Simulation summary

CdS (P3m1); Stillinger-Weber (force field); cell volume (Z = 10): 496.7 Å³
As1 Cl1 Mg2 (P3m1, trigonal); DFT (PBE); cell volume (Z = 1): 94.35 Å³
As1 S1 Ti2 (P-6m2, hexagonal); DFT (r2SCAN); volume of the conventional unit cell (Z = 1): 65.40 Å³
Fe1 Ru1 Sc2 (P4/mmm, tetragonal); DFT (r2SCAN) (remark: doubtful); unit-cell volume: 66.83 Å³; number of atoms in the cell: 4
Hf1 Mo1 Nb4 (Amm2, orthorhombic); r2SCAN+D3(BJ)-ATM; unit-cell volume: 216.3 Å³; number of formula units Z: 2
Ag1 Cr2 Cu1 Se8 Sn2 (Imm2, orthorhombic); GAM; unit cell volume (Z = 2): 709.6 Å³
ZnHg3S4 (Amm2); PET-OMAD-S (machine-learned potential); volume of the unit cell: 397.9 Å³; number of atoms in the cell: 16
La1 S3 Sb3 U2 (P4/nmm, tetragonal); DFT (r2SCAN); cell volume (Z = 2): 456.3 Å³; volume per atom: 25.35 Å³
Mg5 S4 Te1 (I-4, tetragonal); DFT (PBEsol); volume of the conventional unit cell (20 atoms): 486.7 Å³
Mg2 P2 Sr1 (I4/mmm, tetragonal); DFT (r2SCAN); cell volume V (Z = 2): 226.3 Å³
Ba3 F2 O5 Y2 (I4/mmm, tetragonal); DFT (LDA); volume of the conventional unit cell: 414.3 Å³; number of formula units Z: 2
Al1 Pd2 Y1 (P6_3/mmc, hexagonal); r2SCAN+SOC; unit cell volume: 149.7 Å³; number of formula units Z: 2; volume per atom: 18.71 Å³